r2SCAN, an upper bound predicts that Al8Li4N16Nb3V (P2_1) has a potential well depth ΔE of the polar state of 46.1 meV atom⁻¹ and a barrier height ΔE for switching the polarization from +P to −P of 48.9 meV atom⁻¹.